Computed values

Ta3ZrW2 (P4/mmm) (on the lattice of Ta3NbW2) was studied in r2SCAN, where its lowest optical phonon frequency at Γ (imaginary shown as negative) equals 63.43 cm⁻¹.

CaN2Cl2 (C2/m) (+0.8% biaxial strain in the (001) plane) was studied in HSE06+D3, where its lowest optical phonon frequency at Γ (imaginary shown as negative) equals 32.40 cm⁻¹.

Electrons in BaBe2Si2O7 (Pmn21) was studied in r2SCAN + SOC, where its thermoelectric power at 900 K and a carrier density of 1e+18 cm⁻³ equals -536 uV/K, its thermoelectric power at 900 K and a carrier density of 1e+19 cm⁻³ equals -339 uV/K and its thermoelectric power at 900 K and a carrier density of 1e+20 cm⁻³ equals -158 uV/K.

Ba4MnSb3O12 (Im-3m) was studied in r2SCAN+U (remark: without LO-TO splitting), where its ω_max(Γ) equals 616 cm⁻¹.

Within HSE06, a neutral vacancy on the Y sublattice in YSeF (P4/nmm) (24-atom cell) is found to have a computed E_LUMO − E_HOMO of 0.000 eV.

Within r2SCAN, TaMn4Zn (F-43m) is found to have a small-sphere absorption in water over the 400–700 nm range of 12 μm²/μm³ and a small-sphere absorption in water over the 700–1350 nm range of 3.0 μm²/μm³.

CsGeO6I (P312) was studied in PBEsol+D3, where its V/N equals 17 Å^3/atom.

Mn2Fe2Ni (I4mm) (-0.5% uniaxial strain along [001]) was studied in PBEsol (remark: doubtful), where its lowest optical phonon frequency at Γ (imaginary shown as negative) equals 122.4 cm⁻¹.

Li on the Mg site in ordered Mg0.5Zn0.5Se (I-42d) was studied in r2SCAN+rVV10 with HSE06 band edges (remark: further charges may be stable), where its zero-phonon line for electron capture in charge state 0 equals 2.42 eV, its structural relaxation energy after a defect of charge 0 captures an electron equals 0.46 eV, its mean phonon energy ħω for electron capture at q = 0 equals 27 meV, its Huang–Rhys factor (lower bound) for electron capture in the 0 charge state equals 17.4, its classical electron capture barrier ΔEb (initial charge 0) equals 2.06 eV and its photoluminescence peak energy for radiative recombination of a conduction-band electron with the defect in charge state 0 equals 1.96 eV.

Within r2SCAN, Ni3IrGe2 (Pmc21) is found to have a V/N of 12 Å^3/atom.

PdPt2Cu5 (I4/mmm) was studied in r2SCAN, where its ρλ along the worst axis equals 13.3 ×10⁻¹⁶ Ω m².

nickel oxide (100) [Fm-3m] on top of barium stannate (100) [Pm-3m] was studied in r2SCAN+rVV10 with HSE06 band edges, where its VBO (NiO − BaSnO3) equals 1.33 eV and its CBO (NiO − BaSnO3) equals 3.37 eV.